| Compound | Space group | Theory | Result |
|---|---|---|---|
| FrNa2NbSe4 | I-42m | r2SCAN+rVV10 | 4d-projected electron count per Nb site in the occupied bands 3.9; 4p-projected electron count per Se site in the occupied bands 4.8; centroid of the occupied Se 4p PDOS (E_VBM = 0) -1.28 eV |
| La5Se7 | C2/m | r2SCAN+rVV10 | 5d-projected electron count per La site in the occupied bands 1.8; 4f-projected electron count per La site in the occupied bands 0.2; occupied La 4f band center relative to the Fermi level -3.04 eV; 4p-projected electron count per Se site in the occupied bands 4.6; occupied Se 4p band center relative to the Fermi level -3.65 eV |
| CuZn3W4O16 | P2 | r2SCAN+U | 3d-projected electron count per Cu site in the occupied bands 9.1; centroid of the occupied Cu 3d PDOS (E_VBM = 0) -3.43 eV; 3d-projected electron count per Zn site in the occupied bands 9.9; centroid of the occupied Zn 3d PDOS (E_VBM = 0) -4.28 eV; 5d-projected electron count per W site in the occupied bands 3.0; centroid of the occupied W 5d PDOS (E_VBM = 0) -4.42 eV |
| BaMg3Au2 | P6/mmm | r2SCAN meta-GGA | 5p-projected electron count per Ba site in the occupied bands 6.0; occupied Ba 5p band center relative to the Fermi level -13.81 eV; 5d-projected electron count per Au site in the occupied bands 9.8; occupied Au 5d band center relative to the Fermi level -4.85 eV |
| Ba3Ru4Ga4 | I-43m | r2SCAN meta-GGA | 4p-projected electron count per Ga site in the occupied bands 2.3; occupied Ga 4p band center relative to the Fermi level -1.98 eV |
| K2TlGaBr4 | P2/m | r2SCAN+rVV10 | 3p-projected electron count per K site in the occupied bands 6.0; centroid of the occupied K 3p PDOS (E_VBM = 0) -12.39 eV; 6s-projected electron count per Tl site in the occupied bands 2.0; centroid of the occupied Tl 6s PDOS (E_VBM = 0) -3.33 eV; 6p-projected electron count per Tl site in the occupied bands 0.8; 4s-projected electron count per Ga site in the occupied bands 2.0 |
| Rb2CuPdF6 | I4/mmm | r2SCAN+U | 2p-projected electron count per F site in the occupied bands 5.7; centroid of the occupied F 2p PDOS (E_VBM = 0) -3.67 eV |
| RbYHgTe3 | Cmcm | r2SCAN+rVV10 | 4p-projected electron count per Rb site in the occupied bands 6.0; centroid of the occupied Rb 4p PDOS (E_VBM = 0) -11.37 eV; 4d-projected electron count per Y site in the occupied bands 1.9; 5d-projected electron count per Hg site in the occupied bands 9.9; centroid of the occupied Hg 5d PDOS (E_VBM = 0) -7.17 eV; 5s-projected electron count per Te site in the occupied bands 1.8 |
| Zr6FeZn2 | P-62m | r2SCAN meta-GGA | 4d-projected electron count per Zr site in the occupied bands 3.2; occupied Zr 4d band center relative to the Fermi level -1.46 eV; 3d-projected electron count per Fe site in the occupied bands 6.9; occupied Fe 3d band center relative to the Fermi level -1.98 eV; 3d-projected electron count per Zn site in the occupied bands 9.9; occupied Zn 3d band center relative to the Fermi level -6.98 eV |
| Rb4CeO4 | P-1 | r2SCAN meta-GGA | 2p-projected electron count per O site in the occupied bands 5.0; centroid of the occupied O 2p PDOS (E_VBM = 0) -1.12 eV |
| Sr2FeHfO6 | P4/mmm | r2SCAN+U | 3d-projected electron count per Fe site in the occupied bands 5.6; occupied Fe 3d band center relative to the Fermi level -6.26 eV; 5d-projected electron count per Hf site in the occupied bands 1.8; occupied Hf 5d band center relative to the Fermi level -3.75 eV; 2p-projected electron count per O site in the occupied bands 5.1; occupied O 2p band center relative to the Fermi level -2.62 eV |
| OsBe4Si | F-43m | r2SCAN meta-GGA | 5d-projected electron count per Os site in the occupied bands 7.1; occupied Os 5d band center relative to the Fermi level -3.10 eV; 3p-projected electron count per Si site in the occupied bands 2.3; occupied Si 3p band center relative to the Fermi level -5.47 eV |
| C4H12F2Ga2N2O8P2 | P-1 | r2SCAN+rVV10 | 4p-projected electron count per Ga site in the occupied bands 0.7; centroid of the occupied Ga 4p PDOS (E_VBM = 0) -4.60 eV; 2p-projected electron count per C site in the occupied bands 2.9; centroid of the occupied C 2p PDOS (E_VBM = 0) -4.77 eV; 3p-projected electron count per P site in the occupied bands 1.1; centroid of the occupied P 3p PDOS (E_VBM = 0) -4.85 eV |
| Ba2Sr2Bi2O | I4/mmm | r2SCAN+rVV10 | 5p-projected electron count per Ba site in the occupied bands 6.0; centroid of the occupied Ba 5p PDOS (E_VBM = 0) -13.60 eV; 6s-projected electron count per Bi site in the occupied bands 1.8; centroid of the occupied Bi 6s PDOS (E_VBM = 0) -9.66 eV; 6p-projected electron count per Bi site in the occupied bands 4.9; centroid of the occupied Bi 6p PDOS (E_VBM = 0) -1.14 eV |
| Sc8AuGa2 | C2/m | r2SCAN meta-GGA | 3d-projected electron count per Sc site in the occupied bands 1.8; occupied Sc 3d band center relative to the Fermi level -1.21 eV; 5d-projected electron count per Au site in the occupied bands 9.5; occupied Au 5d band center relative to the Fermi level -5.46 eV; 4s-projected electron count per Ga site in the occupied bands 1.3; occupied Ga 4s band center relative to the Fermi level -6.61 eV |
| Ru3AlGe2 | Cmmm | r2SCAN meta-GGA | 4p-projected electron count per Ge site in the occupied bands 2.5; occupied Ge 4p band center relative to the Fermi level -4.68 eV |
| Sc6SnGe2Te3 | C2/m | r2SCAN meta-GGA | 4s-projected electron count per Ge site in the occupied bands 1.5; occupied Ge 4s band center relative to the Fermi level -8.20 eV; 4p-projected electron count per Ge site in the occupied bands 3.5; occupied Ge 4p band center relative to the Fermi level -1.75 eV; 5s-projected electron count per Te site in the occupied bands 1.7; occupied Te 5s band center relative to the Fermi level -11.96 eV |
| AgRhSe2 | R-3m | r2SCAN meta-GGA | 4d-projected electron count per Ag site in the occupied bands 9.8; centroid of the occupied Ag 4d PDOS (E_VBM = 0) -3.92 eV; 4d-projected electron count per Rh site in the occupied bands 8.0; centroid of the occupied Rh 4d PDOS (E_VBM = 0) -2.44 eV; 4p-projected electron count per Se site in the occupied bands 4.4; centroid of the occupied Se 4p PDOS (E_VBM = 0) -3.41 eV |
| Ba4AuSe3 | Pm-3m | r2SCAN+rVV10 | 5p-projected electron count per Ba site in the occupied bands 6.0; occupied Ba 5p band center relative to the Fermi level -14.32 eV; 5d-projected electron count per Au site in the occupied bands 9.9; occupied Au 5d band center relative to the Fermi level -4.98 eV; 4p-projected electron count per Se site in the occupied bands 5.5; occupied Se 4p band center relative to the Fermi level -3.19 eV |
| TaNb2Sn | Ama2 | r2SCAN meta-GGA | 5p-projected electron count per Sn site in the occupied bands 2.9; occupied Sn 5p band center relative to the Fermi level -3.28 eV |
| C7H13N3O3 | P-1 | r2SCAN+rVV10 | 2p-projected electron count per N site in the occupied bands 3.6; centroid of the occupied N 2p PDOS (E_VBM = 0) -4.76 eV |
| Sr3GaAs3 | Cmce | r2SCAN+rVV10 | 4s-projected electron count per Ga site in the occupied bands 1.1; centroid of the occupied Ga 4s PDOS (E_VBM = 0) -7.10 eV; 4p-projected electron count per Ga site in the occupied bands 2.0; 4s-projected electron count per As site in the occupied bands 1.7; centroid of the occupied As 4s PDOS (E_VBM = 0) -9.80 eV; 4p-projected electron count per As site in the occupied bands 4.5 |
| α-quartz GeO2 | P3121 | r2SCAN meta-GGA | 4s-projected electron count per Ge site in the occupied bands 0.5; centroid of the occupied Ge 4s PDOS (E_VBM = 0) -7.15 eV; 4p-projected electron count per Ge site in the occupied bands 0.9; centroid of the occupied Ge 4p PDOS (E_VBM = 0) -3.71 eV; 2p-projected electron count per O site in the occupied bands 5.0; centroid of the occupied O 2p PDOS (E_VBM = 0) -1.90 eV |
| Co2Pd5Pt4 | P2/m | r2SCAN meta-GGA | 3d-projected electron count per Co site in the occupied bands 7.5; occupied Co 3d band center relative to the Fermi level -3.19 eV; 4d-projected electron count per Pd site in the occupied bands 9.3; occupied Pd 4d band center relative to the Fermi level -2.64 eV; 5d-projected electron count per Pt site in the occupied bands 9.0; occupied Pt 5d band center relative to the Fermi level -3.36 eV |